{"formula": "hexagonal potassium sodium gallium antimonide (K6Na3GaSb4)", "sg": "P6_3/mmc", "case": "vacant gallium site", "xc": "r2SCAN+rVV10 with HSE06 band edges", "remark": "further charges may be stable", "E_ZPL (hole capture, initial charge -1) [eV]": 0.98, "Franck–Condon relaxation energy on hole trapping by the -1 charge state [eV]": 0.45, "average phonon energy for hole capture in charge state -1 [meV]": 12, "Huang–Rhys factor (lower bound) for hole capture in the -1 charge state": 37.4, "classical hole capture barrier from the configuration coordinate diagram (initial charge -1) [eV]": 0.15, "E_em (radiative h⁺ capture, initial charge -1) [eV]": 0.52}
{"formula": "monoclinic calcium indium chloride (Ca3In2Cl8)", "sg": "C2/m", "xc": "r2SCAN+rVV10 shifted to the HSE06 gap", "direct-transition absorption onset at α = 1 × 10⁴ cm⁻¹ [eV]": 4.75, "theoretical onset energy in excess of the band gap E_g [eV]": 0.03, "direct-transition absorption onset at α = 10 × 10⁴ cm⁻¹ [eV]": 4.83, "coefficient of direct absorption for 589 nm light [per μm]": 0.00, "theoretical maximum power conversion efficiency of a 0.5 μm thick solar cell from direct absorption [%]": 0.0}
{"formula": "monoclinic niobium tin selenide (NbSnSe4)", "sg": "C2/m", "case": "two-dimensional structure, 2 ML", "xc": "r2SCAN+D3(BJ)", "remark": "doubtful: the cells may differ in a second way, such as a distortion that only some of them made, so their differences needn't come from the stated change", "cleavage energy E_cl [J m-2]": 0.4}
{"formula": "orthorhombic SrAg2Au10 intermetallic", "sg": "Fmmm", "xc": "DFT-r2SCAN", "density of states at the Fermi level with spin-orbit coupling [per eV per atom]": 0.23}
{"formula": "tetragonal Y2AsBi", "sg": "P4/mmm", "xc": "sX-LDA", "theoretical bandgap [eV]": 0.0}
{"formula": "triclinic barium yttrium manganese sulfide (BaYMnS4)", "sg": "P-1", "xc": "DFT-r2SCAN", "main component V_zz of the EFG tensor at Ba [×10²¹ V/m²]": -6.98, "EFG asymmetry parameter η at the Ba site": 0.42, "Ba NQCC (absolute value) [MHz]": 39.8, "highest-frequency Ba NQR line [MHz]": 20.5, "main component V_zz of the EFG tensor at Y [×10²¹ V/m²]": 5.49, "EFG asymmetry parameter η at the Y site": 0.54}
{"formula": "rhombohedral barium magnesium uranium sulfide (Ba3MgUS6)", "sg": "R-3c", "case": "evaluated at temperature T = 300 K", "xc": "r2SCAN+rVV10", "lattice thermal conductivity κ_L [W/m·K]": 2.1, "lattice thermal conductivity κ_l in the absence of isotopic disorder [W/m·K]": 2.1, "polycrystalline lattice thermal conductivity (100 nm grain size) [W/m·K]": 1.4, "lattice thermal diffusivity [mm²/s]": 1.4, "heat capacity at constant volume (C_v) [MJ/(m³ K)]": 1.48, "C_v-weighted anharmonic phonon linewidth as % of frequency": 2.4}
{"formula": "tetragonal Y2Pt3AuAl4 intermetallic", "sg": "P-4m2", "xc": "DFT-r2SCAN", "yttrium 4d density of states at the Fermi energy per eV per yttrium atom": 0.94, "platinum 5d density of states at the Fermi energy per eV per platinum atom": 0.28, "gold 5d density of states at the Fermi energy per eV per gold atom": 0.13, "aluminum 3p density of states at the Fermi energy per eV per aluminum atom": 0.49}
{"formula": "tetragonal Sc2Ba3O5S", "sg": "P4/mmm", "xc": "DFT-r2SCAN", "first moment of the normalized barium partial phonon density of states [1/cm]": 100, "first moment of the normalized scandium partial phonon density of states [1/cm]": 301, "first moment of the normalized oxygen partial phonon density of states [1/cm]": 358, "first moment of the normalized sulfur partial phonon density of states [1/cm]": 151}
{"formula": "rhombohedral barium platinum gallium phosphide (Ba2Pt6GaP)", "sg": "R-3m", "xc": "DFT-r2SCAN", "reflectance (λ = 450 nm) [%]": 49, "reflectance (λ = 550 nm) [%]": 51, "reflectance (λ = 633 nm) [%]": 48, "reflectance (λ = 650 nm) [%]": 48}
{"formula": "Ba3AlS4Cl", "sg": "Pnma", "xc": "r2SCAN+rVV10", "E above hull [meV per atom]": 0.0, "cohesion energy [eV atom⁻¹]": 5.01, "density [g cm⁻³]": 4.06}
{"formula": "orthorhombic UO2I", "sg": "Cmcm", "xc": "r2SCAN+rVV10", "effective mass of electrons along the crystallographic a axis [mₑ]": 14, "m_e* along c [mₑ]": 15, "electron effective mass along [010] [mₑ]": 26}